DFT results

amorphous Si93Ba7 oxynitride with 40% N was studied in r²SCAN+rVV10 (remark: a learned potential made the glass; this method failed its lab check; its conductivities tend to be low), where its κ_AF(600 K) equals 1.16 W/(m·K).

Within r²SCAN with HSE06 band edges, the point defect Hᵢ in ordered ZnSe₀.₂₅S₀.₇₅ (P4̄3m, cubic) (at the chemical potential limit most favorable to the defect) is found to have an E_f(q = +1, E_F = E_VBM) of 0.41 eV and an E_f(q = -1, E_F = E_VBM) of 4.19 eV.

Sc3Sb2Te (P63/mmc) was studied in MACE-MPA-0 (machine-learned potential), where its lowest zone-center optical phonon frequency (negative if imaginary) equals 48.22 cm⁻¹.

Within r²SCAN, Mn2FeNi (Pmm2) is found to have an atomic volume of 10 Å^3/atom.

The P_Si–P_Si pair in zircon (ZrSiO₄) was studied in HSE06, where its binding energy of the complex (P_Si⁺ + P_Si⁺ → (P_Si-P_Si)²⁺, positive means attraction) equals -0.24 eV, its binding energy of the complex (P_Si⁻ + P_Si⁺ → (P_Si-P_Si)⁰, positive means attraction) equals 0.25 eV and its binding energy of the complex (P_Si⁻ + P_Si⁻ → (P_Si-P_Si)²⁻, positive means attraction) equals -0.17 eV.

Within HSE06, the NaNd₃GeS₇ (112̄0) surface (P6₃, hexagonal) (top layer Nd, then S, from the bulk band edges) (remark: 4f levels left out) is found to have a surface ionization energy of 5.1 eV.

Within r²SCAN+rVV10, ordered Ca₃Sb₁.₅P₀.₅ (P2₁/c, monoclinic) is found to have an E_form of -1.2 eV atom⁻¹.

NiAlGe (F4̄3m, cubic) (under 12 GPa) was studied in r²SCAN, where its lowest zone-center optical phonon frequency (negative if imaginary) equals 247.0 cm⁻¹.

Ca2Pt3AlSi4 (P-4m2) was studied in r²SCAN, where its platinum 5d occupation number per atom equals 9.0, its DOS-weighted average of E − E_F over occupied Pt 5d states equals -4.37 eV, its aluminum 3p occupation number per atom equals 2.3, its DOS-weighted average of E − E_F over occupied Al 3p states equals -4.51 eV, its silicon 3p occupation number per atom equals 3.1 and its DOS-weighted average of E − E_F over occupied Si 3p states equals -3.82 eV.

Within PET-MAD-S 1.6 (machine-learned potential), B3 BeTe (-1% [001] uniaxial strain) is found to have an atomic volume of 23 Å^3/atom.

Within r²SCAN, Fr₃BeH₅ (I4/mcm, tetragonal) is found to have an average Bader charge of Fr of 0.79 e, an average Bader charge of Be of 1.61 e and an average Bader charge of H of -0.80 e.

SrSiO3 (Pm-3m) (-1% biaxial strain in the (001) plane) was studied in rSCAN, where its E_strain equals 2.504 meV per atom and its ⟨σ_∥⟩ (tension positive) equals -3.863 GPa.

Within r²SCAN, Sr₂Ca₃Ge₄ (P2₁/c, monoclinic) is found to have an average Bader charge of Sr of 1.34 e, an average Bader charge of Ca of 1.34 e and an average Bader charge of Ge of -1.67 e.

Electrons in beta-SnSe was studied in HSE06 + SOC, where its absolute Seebeck coefficient S(T = 900 K) at doping level N = 1e+18 cm⁻³ equals -75 μV/K, its absolute Seebeck coefficient S(T = 900 K) at doping level N = 1e+19 cm⁻³ equals -309 μV/K and its absolute Seebeck coefficient S(T = 900 K) at doping level N = 1e+20 cm⁻³ equals -174 μV/K.

Within vdW-DF2, CoNi7Si2Ge2 (Pm) (+2% biaxial strain in the (010) plane) is found to have a density of states within about 0.4 eV of the Fermi energy of 0.438 states/eV per atom.

MgAl₂O₄(100) (Fd3̄m) on PbTiO₃(100) (Pm3̄m) was studied in r²SCAN+rVV10 with HSE06 band edges, where its E_v(MgAl₂O₄) - E_v(PbTiO₃) equals -2.62 eV and its E_c(MgAl₂O₄) - E_c(PbTiO₃) equals 1.94 eV.

Within r²SCAN, Cs2TiGe3O9 (P63/m) (at 300 K) is found to have a median mean free path of heat-carrying phonons of 20 nm, a thermal-conductivity-weighted median phonon group velocity of 2.3 km s⁻¹ and a median phonon lifetime (heat-carrying modes) of 8.0 ps.

Within r²SCAN+rVV10, SrCaLaBiO6 (Pc) is found to have a calculated direct gap E_g^dir of 3.20 eV.

Within r²SCAN, Sc₄Ru₅Al (P4/mmm, tetragonal) is found to have a scandium 3d occupation number per atom of 1.8, a DOS-weighted average of E − E_F over occupied Sc 3d states of -1.84 eV, a ruthenium 4d occupation number per atom of 7.6, a DOS-weighted average of E − E_F over occupied Ru 4d states of -1.74 eV, an aluminum 3p occupation number per atom of 2.0 and a DOS-weighted average of E − E_F over occupied Al 3p states of -3.20 eV.

The (20-1) surface of Nb12O29 (C2/m) was studied in r²SCAN, where its γ_surf equals 0.8 J m-2.

Within r²SCAN+rVV10, CsMgAuSe2 (Cmme) is found to have an E_form of -1.1 eV atom⁻¹.

Within r²SCAN, Sc3Si5 (P-62m) is found to have a C11 of 204 GPa, a C12 of 49.4 GPa, a C13 of 55.8 GPa, a C33 of 185 GPa and a C44 of 86.3 GPa.

PdF5 (C2/c) was studied in r²SCAN+D3(BJ), where its density of states within about 0.4 eV of the Fermi energy equals 0.870 states/eV per atom.

Nb2Ga3Al4 (C2/m) was studied in r²SCAN, where its C11 equals 223 GPa, its C12 equals 63.2 GPa, its C13 equals 57.3 GPa, its C22 equals 210 GPa, its C23 equals 89.9 GPa and its C33 equals 240 GPa.

CaNi₄Ga₂ (P4₂/mnm, tetragonal) was studied in r²SCAN, where its interband imaginary permittivity ε″ at 0.5 eV equals 59, its interband imaginary permittivity ε″ at 0.75 eV equals 46, its interband imaginary permittivity ε″ at 1 eV equals 29, its interband imaginary permittivity ε″ at 1.25 eV equals 38, its interband imaginary permittivity ε″ at 1.5 eV equals 27 and its interband imaginary permittivity ε″ at 2 eV equals 18.

Within r²SCAN+rVV10, GeS2 (P42/nmc) (at 600 K) is found to have a median group speed of heat-carrying modes in the direction of poorest heat conduction of 1.5 km s⁻¹ and a median τ of heat-carrying phonons along the direction of lowest κ of 16 ps.

Within r²SCAN+U, FeTiTaO₆ (P4₂nm, tetragonal) is found to have a mass per unit volume of 6.44 g/cm^3 and a decomposition energy ΔE_d (compound minus competing phases) of 15 meV per atom.

AgTe₃ (Im3̄m, cubic) was studied in r²SCAN+rVV10, where its minimum Ag–Te interatomic distance equals 3.04 angstrom.

H₈Mn₃P₂O₁₂ (P2₁/c, monoclinic) was studied in PBEsol+DMFT (remark: not the ground state), where its max. long-lived d moment (PM state) equals 4.880 μB and its largest unscreened (instantaneous) d-shell local moment equals 4.892 μB.

MgGeSe₂ (P3̄m1, trigonal) was studied in GGA-PBEsol, where its lowest zone-center optical phonon frequency (negative if imaginary) equals 72.08 cm⁻¹.

Ca₇Ga₃N₂ (Cmmm, orthorhombic) was studied in r²SCAN, where its electric field gradient (EFG) V_zz at nitrogen nuclei equals -0.52 ×10²¹ V/m², its N quadrupolar asymmetry parameter η_Q equals 0.58, its magnitude of e²qQ/h at the N site equals 0.255 MHz and its highest N NQR frequency equals 0.228 MHz.

CrB-type SrGe was studied in r²SCAN + SOC (remark: The undoped crystal's own electrons and holes change the coefficient by 10 μV/K or more up to 10²¹ per cm³ at 300 K, up to 10²¹ at 600 K and up to 10²¹ at 900 K, and the second set's often at heavier doping and lower temperature too. Those values, of which some even have their sign reversed, hang on the overlap, and on giving electrons and holes the same relaxation time. r2SCAN can close a real gap), where its intrinsic Seebeck coefficient at 300 K with DOS scattering equals 8 μV/K, its intrinsic Seebeck coefficient at 600 K with DOS scattering equals 15 μV/K and its intrinsic Seebeck coefficient at 900 K with DOS scattering equals 19 μV/K.